Simulation summary

formula, symmetry, method, size of the Sb NMR quadrupolar coupling CQ [MHz], highest nuclear quadrupole resonance frequency of antimony [MHz]
Ca₂YbSbBr₃, No. 123, r²SCAN+rVV10, 1.64, 0.491